DFT results

- YIrC (P42/mmc): DFT-r2SCAN spin polarisation at Fermi level 6 %